Simulation summary

| formula | space group | case | theory | remark | result | expt. |
|---|---|---|---|---|---|---|
| La2MgIr3As4 | P-4m2 | - | r2SCAN | - | average QTAIM charge of La 1.59 e; average QTAIM charge of Mg 1.61 e; average QTAIM charge of Ir -0.93 e; average QTAIM charge of As -0.50 e | - |
| Sr5ZnIn2 | Pbam | - | r2SCAN | - | EFG Vzz (Zn) -6.50 ×10²¹ V/m²; ηQ(Zn) 0.57; size of the Zn NMR quadrupolar coupling CQ 19.2 MHz; frequency of the uppermost Zn NQR line 5.45 MHz; EFG Vzz (In) -9.46 ×10²¹ V/m²; ηQ(In) 0.80 | - |
| beta-NaFeO2-type LiGaSe2 | - | - | r2SCAN | - | formation energy from the elements -1.06 eV atom⁻¹ | - |
| C20H24CuN18O8 | P-1 | - | HSE06 | - | calculated minimum direct energy gap 3.74 eV | - |
| Zr2InC | R3m | - | PBEsol | - | lowest optical-branch frequency at the BZ center (negative for an imaginary mode) 82.14 1/cm | - |
| CdBeSe2 | Pna21 | - | r2SCAN | - | phononic thermal conductivity κph parallel to the crystallographic a axis at 300 K from the BTE at the r2SCAN level 6.07 W m⁻¹ K⁻¹; lattice thermal conductivity along the b axis at 300 K (BTE, r2SCAN) 7.06 W m⁻¹ K⁻¹; κph ∥ c (300 K, BTE, r2SCAN) 6.69 W m⁻¹ K⁻¹; MFP below which phonons contribute 50% of κ_lat at 300 K (r²SCAN, BTE) 241.0 nm; isotopically pure average lattice thermal conductivity at 300 K (r2SCAN, BTE) 6.75 W m⁻¹ K⁻¹; Γ_4ph/Γ_total of heat-carrying phonons at 300 K (r2SCAN, BTE) 10.0 % | - |
| HfZrNi4 | P-3m1 | - | r2SCAN | - | ρ 10.26 g cm⁻³; mean nearest-neighbour distance 2.565 Å; lattice constant a 4.861 Å; lattice parameter c 7.980 Å; average Ni-site bond length (6 nearest neighbors) 2.434 Å | - |
| Mo2Ni5Pt2 | C2/m | - | r2SCAN | - | ε2^inter(0.5 eV) 120; ε2^inter(0.75 eV) 81; ε2^inter(1 eV) 55; ε2^inter(1.25 eV) 54; ε2^inter(1.5 eV) 50; ε2^inter(2 eV) 46 | - |
| GeSe2 | I-42d | neutral Se vacancy, 30-atom cell | r2SCANh | - | calculated maximum gap around the Fermi energy 1.983 eV; calculated E_LUMO − E_HOMO 1.983 eV | undoped GeSe2 (amorphous, glass): optical gap 2.24 eV (approximate) |
| Ca2ZrN2 | P-3m1 | - | r2SCAN+rVV10 | - | rigidity modulus 36 GPa; elastic modulus (E) 95 GPa | - |
| Cs3CdCl5 | I4/mcm | hole transport | HSE06 + spin-orbit coupling | The holes are so heavy that they may hop rather than move in bands, which the calculation assumes | absolute Seebeck coefficient S(T = 300 K) at doping level N = 1e+18 cm⁻³ 761 uV/K; absolute Seebeck coefficient S(T = 300 K) at doping level N = 1e+19 cm⁻³ 563 uV/K; absolute Seebeck coefficient S(T = 300 K) at doping level N = 1e+20 cm⁻³ 364 uV/K; absolute Seebeck coefficient S(T = 300 K) at doping level N = 1e+21 cm⁻³ 160 uV/K | - |
| Bi2MoO6 | Cmce | n-type carriers | HSE06 + spin-orbit coupling | - | absolute Seebeck coefficient S(T = 300 K) at doping level N = 1e+18 cm⁻³ -462 uV/K; absolute Seebeck coefficient S(T = 300 K) at doping level N = 1e+19 cm⁻³ -264 uV/K; absolute Seebeck coefficient S(T = 300 K) at doping level N = 1e+20 cm⁻³ -79 uV/K | - |
| ZrRhCu2 | I4/mmm | - | r2SCAN | - | mean imaginary part of the interband dielectric function from 800 to 2500 nm 11 | - |
| Ba2ZrTiN4 | P4mm | - | r2SCAN + spin-orbit coupling | The undoped crystal's own electrons and holes change the coefficient by 10 μV/K or more up to 10¹⁸ per cm³ at 900 K, and the second set's often at heavier doping and lower temperature too. Those values hang on the gap, and on giving electrons and holes the same relaxation time. r2SCAN usually makes a gap too narrow. HSE06 gives these bands a gap of 1.86 eV | ni(600 K) 1.7e+15 cm^-3; ni(900 K) 1.3e+17 cm^-3 | - |
| Y6MoO12 | R-3 | Mo interstitial | r2SCAN with HSE06 band edges | further charges may be stable | emission linewidth at 300 K for electron capture by the +6 charge state 0.65 eV | - |
| WFe3Pt12 | P4/mmm | - | r2SCAN | - | EFG Vzz (W) 3.33 ×10²¹ V/m²; ηQ(W) 0.16 | - |